Calculated properties

Crystal, Symmetry, Theory, Remark, Result, lab value
NaTl2YF6, C2/m, r2SCAN meta-GGA, -, energy above hull 37 meV/atom; cohesive energy 4.59 eV/atom; density 6.17 g/cm³; formation energy with spin-orbit coupling -3.083 eV/atom, -
tetragonal CoTiNbO6, "P42nm, tetragonal", r²SCAN+U, -, energy above hull 57 meV/atom; density 5.28 g/cm³, -
MgFeSn2O6, P1, r²SCAN+U, -, energy above hull 19 meV/atom; density 5.97 g/cm³; formation energy with spin-orbit coupling -2.059 eV/atom, -
NiF2, Pbcn, r²SCAN+U, -, energy above hull 10 meV/atom; density 4.89 g/cm³, NiF2 (P42/mnm): density = 4.7 g/cm³ (298 K)
cubic ordered Cs0.25Li0.75SrCl3, "Im-3, cubic", r²SCAN+rVV10, -, energy above hull 93 meV/atom; cohesive energy 4.00 eV/atom; density 2.73 g/cm³, -
triclinic Rb6CrF12, "P-1, triclinic", r2SCAN meta-GGA, -, energy above hull 42 meV/atom; cohesive energy 3.62 eV/atom; density 3.38 g/cm³, -
orthorhombic ScInS3, "Cmc21, orthorhombic", r²SCAN+rVV10, -, energy above hull 52 meV/atom; cohesive energy 4.66 eV/atom; density 3.65 g/cm³, -
Rb3Li2NpCl9, P-3m1, r²SCAN+rVV10, -, energy above hull 19 meV/atom; cohesive energy 3.75 eV/atom; density 3.38 g/cm³; formation energy with spin-orbit coupling -2.253 eV/atom, -
monoclinic SrTiO3, "P21/m, monoclinic", r2SCAN meta-GGA, -, energy above hull 82 meV/atom; cohesive energy 6.37 eV/atom; density 3.73 g/cm³, SrTiO3 (Pm-3m): density = 5.13 g/cm³ (synthetic)
trigonal Sr2SBr2, "P-3m1, trigonal", r²SCAN+rVV10, -, energy above hull 49 meV/atom; cohesive energy 4.39 eV/atom; density 3.77 g/cm³, -
tetragonal SrCu2(BO3)2, "I4/mcm, tetragonal", r²SCAN+U, -, energy above hull 25 meV/atom; density 4.08 g/cm³, "SrCu2(BO3)2 (tetragonal, I-42m): density = 4.1 g/cm³"
triclinic ordered Na1.5Li0.5MoO3, "P-1, triclinic", r²SCAN+U, -, energy above hull 6 meV/atom; density 4.55 g/cm³, -
RbErMgCl6, P-31c, r²SCAN+rVV10, 4f levels left out, energy above hull 21 meV/atom; density 3.00 g/cm³, -
tetragonal C10H6CdN12, "I41/amd, tetragonal", r²SCAN+rVV10, -, energy above hull 261 meV/atom; cohesive energy 5.04 eV/atom; density 2.00 g/cm³, -
monoclinic C14H18Cl2N2PdS2, "P21/c, monoclinic", r²SCAN+rVV10, -, energy above hull 181 meV/atom; cohesive energy 4.58 eV/atom; density 1.83 g/cm³, -
RbMnRuCl6, P312, r²SCAN+U+rVV10, -, energy above hull 46 meV/atom; density 2.98 g/cm³, -